First-principles data

cubic ruthenium aluminide (space group No. 198) / PET-OMat-S (machine-learned potential) / volume of the unit cell 112.7 Å³ / number of atoms in the cell 8